| Compound | Space group | Theory | Total spin moment without the 4f contribution (with SOC) [μB per formula unit] |
|---|---|---|---|
| Tm6BiO12 | No. 148 | r2SCAN | 0.99 |